TbIr2Ge2 (P4/nmm) by PBEsol+SOC (remark: another spin order may be lower) => net moment per formula unit 5.88 μB
TlPa2S5 (I4/mcm) by r2SCAN+rVV10 => net magnetisation 1.00 μB per formula unit
BaRuTeO6 (P312, no. 149) by mBEEF (remark: other calculations of this phase find no net moment) => total magnetic moment per formula unit 2.00 μB
potassium oxopentachloromolybdate(V) (I4mm, no. 107) by HLE17 (remark: other calculations of this phase find no net moment) => magnetic moment 1.00 μB/formula unit
AsN4S4F5 (P21/m) by r2SCAN+D4 => net magnetic moment 0.00 μB per formula unit
Ruddlesden–Popper Sr3V2O7 by r2SCAN+U (remark: the magnetic order is undecided) => net magnetisation 0.00 μB per formula unit
vacancy-ordered double perovskite Rb2MoCl6 by PBEsol => total spin moment 2.00 μB per formula unit
PbFCl-type lanthanum fluoride sulfide by r2SCAN+rVV10 => total magnetic moment per formula unit 0.00 μB
Hf3Te2 (I4/mmm) by r2SCAN+D4 => total spin moment per formula unit 0.00 μB
titanium vanadium phosphide TiVP (Pnma, no. 62) by r2SCAN => net magnetisation 0.00 μB per formula unit
(SOF3)(BF4) (P3m1, no. 156) by HSE06+D3 => net magnetic moment 0.00 μB per formula unit
cesium indium gallium fluoride Cs2InGaF6 (Fm-3m, no. 225) by r2SCAN => magnetic moment per formula unit 0.00 μB
MgSO4·H2O (C2/c) by PBE => net magnetisation 0.00 μB per formula unit
Mg2MnO4 (P4122) by r2SCAN => magnetic moment 0.00 μB per formula unit
Cs2RuF2I4 (I4/mmm) by r2SCAN (remark: another spin order may be lower) => total magnetic moment 2.00 μB/formula unit
titanium manganese ruthenium phosphide TiMn3RuP4 (C2/m, no. 12) by r2SCAN+rVV10 => net magnetisation 3.52 μB per formula unit
Na2ZnGeO4 (Pmn2_1, no. 31) by HSE06 => total magnetic moment 0.00 μB/formula unit
yttrium oxysulfate (C2/c, no. 15) by r2SCAN+D4 => total spin moment 0.00 μB/formula unit
arsenopyrite-type RuSbTe (P2_1/c, no. 14) by r2SCAN+rVV10 => net magnetic moment 0.00 μB/formula unit
SnSe (Pm-3m) by HSEsol => magnetic moment 0.00 μB/formula unit
zinc-blende GaAs (F-43m) by r2SCAN => magnetic moment per formula unit 0.00 μB
Na2HfSi2O7 (P-1, no. 2) by r2SCAN+rVV10 => magnetic moment 0.00 μB/formula unit
Pb2ZnO2Cl2 (C2/m, no. 12) by r2SCAN+rVV10 => total spin moment 0.00 μB/formula unit
Co4Pt intermetallic (I4/m, no. 87) by PBEsol+SOC => net magnetisation 7.01 μB per formula unit
molybdenum manganese iron boride Mo4MnFeB4 (P4/m, no. 83) by PBE (remark: another spin order may be lower) => total magnetic moment per formula unit 4.07 Bohr magnetons
NiCo2SbO6 (R3) by r2SCAN => total spin moment 1.0 μB per formula unit
Y2FeAl3 intermetallic (R-3m, no. 166) by r2SCAN => magnetic moment 2.65 μB per formula unit
actinium zirconium oxide Ac2Zr2O7 (Fd-3m, no. 227) by HSE06 => magnetic moment per formula unit 0.00 μB
La2Ir2In intermetallic (P4/mbm, no. 127) by r2SCAN => magnetic moment 0.00 μB per formula unit
GdNi intermetallic (Cmcm, no. 63) by revPBE (remark: in its own antiferromagnetic order) => total magnetic moment 0.00 μB per formula unit
scandium magnesium oxide Sc4MgO (C2/c, no. 15) by r2SCAN => magnetic moment 1.82 μB/formula unit
aluminum chromium sulfide AlCr5S8 (F-43m, no. 216) by r2SCAN => magnetic moment 17.00 μB/formula unit